DFT results

Formula  Space group  Method  Result
ramsdellite titanium dioxide  -  rigid-ion Morse (force field)  conventional cell volume (12 atoms) 136.4 Å³; volume per atom 11.36 Å³
Co2Pd5AuNi6  C2  EAM (force field)  volume of the conventional unit cell (28 atoms) 363.6 Å³
LaAu6Al  P4/mmm  r2SCAN meta-GGA  unit cell volume (8 atoms) 165.3 Å³
B2NP  Pmc2_1  rSCAN  unit cell volume (8 atoms) 69.01 Å³